Calculations on K₄Mg₃VF₁₂ (Im3̄m) with r2SCAN+U yield an energy above hull of 2 meV/atom and a density of 3.25 g/cm³.

With DFT-r2SCAN, we obtain for CaMgNi₂Ge₂ (P3̄m1) a resistivity times mean free path along worst axis of 41.6 ×10⁻¹⁶ Ω m².

Calculations on SnP₂O₆F₂ (P3̄) with r2SCAN+rVV10 yield a shear modulus of 25.8 GPa, a Young's modulus of 60.1 GPa, a Poisson ratio of 0.16, a density of 3.62 g/cm³, a hydrostatic bulk modulus of 27.5 GPa and a universal anisotropy index of 2.2.

Calculations on Ni₆SiAs (P4/mmm) with DFT-r2SCAN yield a states at the Fermi level per eV per atom of its element (Ni 3d) of 0.50, a states at the Fermi level per eV per atom of its element (Si 3p) of 0.18, a states at the Fermi level per eV per atom of its element (As 4s) of 0.013 and a states at the Fermi level per eV per atom of its element (As 4p) of 0.43.